[r²SCAN+U] barium indium uranium oxide (Ba2InUO6) (space group I4/m, tetragonal): field gradient Vzz (Ba) = -5.85 ×10²¹ V/m², field gradient's asymmetry (Ba) = 0.00, quadrupole coupling size (Ba) = 33.4 MHz, highest NQR line (Ba) = 16.7 MHz, field gradient Vzz (In) = 0.11 ×10²¹ V/m², field gradient's asymmetry (In) = 0.00
[r2SCAN] calcium zirconium ruthenium oxide (CaZrRuO6) (space group P-31c, trigonal): field gradient Vzz (Ca) = -0.24 ×10²¹ V/m², field gradient's asymmetry (Ca) = 0.00, quadrupole coupling size (Ca) = 0.232 MHz, highest NQR line (Ca) = 0.050 MHz, field gradient Vzz (Zr) = 5.48 ×10²¹ V/m², field gradient's asymmetry (Zr) = 0.00
[r²SCAN+rVV10] Ca2GeSe4 (space group Pnma, orthorhombic): field gradient Vzz (Ge) = -1.18 ×10²¹ V/m², field gradient's asymmetry (Ge) = 0.09, quadrupole coupling size (Ge) = 5.62 MHz, highest NQR line (Ge) = 0.935 MHz
[r²SCAN+rVV10] K2PdBrCl3 (space group Amm2, orthorhombic): field gradient Vzz (K) = 0.42 ×10²¹ V/m², field gradient's asymmetry (K) = 0.59, quadrupole coupling size (K) = 0.614 MHz, highest NQR line (K) = 0.324 MHz, field gradient Vzz (Br) = 39.8 ×10²¹ V/m², field gradient's asymmetry (Br) = 0.06
[r2SCAN] barium yttrium indium oxide (Ba3YIn2O6) (space group P-3m1, trigonal): field gradient Vzz (O) = 3.46 ×10²¹ V/m², field gradient's asymmetry (O) = 0.50, quadrupole coupling size (O) = 2.14 MHz, highest NQR line (O) = 0.614 MHz
[r2SCAN] LaBS3 (space group Pna2_1, orthorhombic): field gradient Vzz (La) = 7.49 ×10²¹ V/m², field gradient's asymmetry (La) = 0.62, quadrupole coupling size (La) = 37.3 MHz, highest NQR line (La) = 7.67 MHz, field gradient Vzz (B) = 2.48 ×10²¹ V/m², field gradient's asymmetry (B) = 0.10
[r2SCAN] intermetallic SrPd2Pt3 (space group P6/mmm, hexagonal): field gradient Vzz (Sr) = 4.55 ×10²¹ V/m², field gradient's asymmetry (Sr) = 0.00, quadrupole coupling size (Sr) = 33.6 MHz, highest NQR line (Sr) = 5.60 MHz, field gradient's asymmetry (Pd) = 0.00
[r²SCAN+rVV10] potassium sodium strontium iodide (K3Na3SrI8) (space group R-3m, rhombohedral): field gradient Vzz (K) = -0.53 ×10²¹ V/m², field gradient's asymmetry (K) = 0.61, quadrupole coupling size (K) = 0.778 MHz, highest NQR line (K) = 0.413 MHz, field gradient Vzz (Na) = -0.048 ×10²¹ V/m², field gradient's asymmetry (Na) = 0.55
[r2SCAN] FeGaAl (space group I4mm): field gradient Vzz (Fe) = -3.21 ×10²¹ V/m², field gradient's asymmetry (Fe) = 0.07, field gradient Vzz (Ga) = -3.07 ×10²¹ V/m², field gradient's asymmetry (Ga) = 0.17, quadrupole coupling size (Ga) = 12.7 MHz, highest NQR line (Ga) = 6.38 MHz
[r2SCAN] LaOS (space group I4/mmm, tetragonal): field gradient Vzz (La) = 11.5 ×10²¹ V/m², field gradient's asymmetry (La) = 0.00, quadrupole coupling size (La) = 57.1 MHz, highest NQR line (La) = 12.2 MHz, field gradient Vzz (O) = 0.98 ×10²¹ V/m², field gradient's asymmetry (O) = 0.00
[r2SCAN] HoCo2B2 (space group I4/mmm): field gradient Vzz (Co) = 1.30 ×10²¹ V/m², field gradient's asymmetry (Co) = 0.00, quadrupole coupling size (Co) = 13.2 MHz, highest NQR line (Co) = 2.82 MHz, field gradient Vzz (B) = 1.00 ×10²¹ V/m², field gradient's asymmetry (B) = 0.00
[r2SCAN] lanthanum zinc aluminum germanide (LaZn2AlGe) (space group P4/nmm, tetragonal): field gradient Vzz (La) = 5.84 ×10²¹ V/m², field gradient's asymmetry (La) = 0.00, quadrupole coupling size (La) = 29.1 MHz, highest NQR line (La) = 6.24 MHz, field gradient Vzz (Al) = -2.15 ×10²¹ V/m², field gradient's asymmetry (Al) = 0.00
[r2SCAN] intermetallic LaMgSn2 (space group P4/mmm, tetragonal): field gradient Vzz (La) = -3.03 ×10²¹ V/m², field gradient's asymmetry (La) = 0.00, quadrupole coupling size (La) = 15.1 MHz, highest NQR line (La) = 3.23 MHz, field gradient Vzz (Mg) = 0.54 ×10²¹ V/m², field gradient's asymmetry (Mg) = 0.00
[r²SCAN+rVV10] lead palladium bromide (Pb2PdBr6) (space group P2_1/c, monoclinic): field gradient Vzz (Pb) = 7.74 ×10²¹ V/m², field gradient's asymmetry (Pb) = 0.79
[r2SCAN] Ni2MnGe (space group P4/mmm): field gradient Vzz (Ni) = -5.17 ×10²¹ V/m², field gradient's asymmetry (Ni) = 0.09, quadrupole coupling size (Ni) = 20.3 MHz, highest NQR line (Ni) = 10.1 MHz, field gradient Vzz (Mn) = -4.48 ×10²¹ V/m², field gradient's asymmetry (Mn) = 0.01
[r²SCAN+U] cesium neptunium oxide (CsNp3O9) (space group P-1, triclinic): field gradient Vzz (Cs) = 5.10 ×10²¹ V/m², field gradient's asymmetry (Cs) = 0.18, quadrupole coupling size (Cs) = 0.423 MHz, highest NQR line (Cs) = 0.090 MHz
[r2SCAN] titanium niobium phosphide (Ti2NbP) (space group Cmcm, orthorhombic): field gradient Vzz (Ti) = -1.37 ×10²¹ V/m², field gradient's asymmetry (Ti) = 0.87, quadrupole coupling size (Ti) = 8.18 MHz, highest NQR line (Ti) = 1.61 MHz, field gradient Vzz (Nb) = -5.50 ×10²¹ V/m², field gradient's asymmetry (Nb) = 0.16
[r²SCAN+rVV10] silver scandium telluride (AgScTe2) (space group R-3m, rhombohedral): field gradient Vzz (Ag) = -0.44 ×10²¹ V/m², field gradient's asymmetry (Ag) = 0.00, field gradient Vzz (Sc) = -0.28 ×10²¹ V/m², field gradient's asymmetry (Sc) = 0.00, quadrupole coupling size (Sc) = 1.50 MHz, highest NQR line (Sc) = 0.321 MHz
[r²SCAN+U] magnesium indium chromium oxide (MgInCrO4) (space group P4_122, tetragonal): field gradient Vzz (Mg) = -0.64 ×10²¹ V/m², field gradient's asymmetry (Mg) = 0.44, quadrupole coupling size (Mg) = 3.08 MHz, highest NQR line (Mg) = 0.893 MHz, field gradient Vzz (In) = -3.17 ×10²¹ V/m², field gradient's asymmetry (In) = 0.94
[r2SCAN] CsRbSiO3 (space group C2/m, monoclinic): field gradient Vzz (Cs) = 3.96 ×10²¹ V/m², field gradient's asymmetry (Cs) = 0.02, quadrupole coupling size (Cs) = 0.328 MHz, highest NQR line (Cs) = 0.070 MHz, field gradient Vzz (Rb) = -4.07 ×10²¹ V/m², field gradient's asymmetry (Rb) = 0.61
[r²SCAN+rVV10] cobalt niobium selenide (CoNb2Se6) (space group C2/m, monoclinic): field gradient Vzz (Co) = -5.66 ×10²¹ V/m², field gradient's asymmetry (Co) = 0.28, quadrupole coupling size (Co) = 57.5 MHz, highest NQR line (Co) = 12.2 MHz, field gradient Vzz (Nb) = 2.53 ×10²¹ V/m², field gradient's asymmetry (Nb) = 0.22
[r2SCAN] yttrium platinum boride (YPt2B) (space group P6_222, hexagonal): field gradient Vzz (Y) = -4.61 ×10²¹ V/m², field gradient's asymmetry (Y) = 0.60, field gradient Vzz (B) = 1.05 ×10²¹ V/m², field gradient's asymmetry (B) = 0.28, quadrupole coupling size (B) = 1.03 MHz, highest NQR line (B) = 0.524 MHz
[r2SCAN] strontium calcium indium nitride (SrCaInN) (space group Cmcm, orthorhombic): field gradient Vzz (Sr) = 9.14 ×10²¹ V/m², field gradient's asymmetry (Sr) = 0.10, quadrupole coupling size (Sr) = 67.4 MHz, highest NQR line (Sr) = 11.2 MHz, field gradient Vzz (Ca) = -3.79 ×10²¹ V/m², field gradient's asymmetry (Ca) = 0.47
[r²SCAN+U] Dy2NiMnO6 (space group P21/c): field gradient Vzz (Ni) = -1.64 ×10²¹ V/m², field gradient's asymmetry (Ni) = 0.61, quadrupole coupling size (Ni) = 6.44 MHz, highest NQR line (Ni) = 3.42 MHz, field gradient Vzz (Mn) = 1.32 ×10²¹ V/m², field gradient's asymmetry (Mn) = 0.47